compound, symmetry, theory, result
tetragonal TiBa2O4, I4/mmm, PET-OMat-S (machine-learned potential), unit cell volume 221.4 Å³; number of formula units Z 2
tetragonal SnCdGe2As4, I-4, LDA, cell volume 409.4 Å³; number of formula units Z 2
tetragonal AgTi, P4/mmm, HSE06, unit-cell volume (Z = 1) 33.90 Å³; volume per atom 16.95 Å³
orthorhombic PbCaSr, Pnma, HSE06, cell volume V 431.6 Å³; number of formula units Z 4
InAl5P6, C222, PET-MAD-S 1.6+D3(BJ) (machine-learned potential), unit-cell volume (Z = 2) 504.2 Å³
cubic NbHfF6, Fm-3m, WC, volume of the conventional unit cell 563.1 Å³; number of formula units Z 4; volume per atom 17.60 Å³
trigonal CrWSi4C6, P3m1, PBEsol, unit cell volume 130.7 Å³; number of formula units Z 1; volume per atom 10.89 Å³
monoclinic NpTl3Ge2Se6, C2/m, r2SCAN+rVV10, cell volume V (24 atoms) 646.8 Å³; volume per atom 26.95 Å³